Computed values

MoWSe<sub>2</sub>Te<sub>2</sub> in P-6m2, hexagonal / r2SCAN+rVV10 / elastic constant C33 46.35 GPa / elastic constant C44 17.01 GPa / Poisson's ratio (Hill average) 0.202
BaLaNiTe3 in Cmcm / r2SCAN+rVV10 / mean Bader basin volume (Ba) 28.7 Å³ / mean Bader basin volume (La) 22.9 Å³ / mean Bader basin volume (Ni) 16.9 Å³ / mean Bader basin volume (Te) 42.7 Å³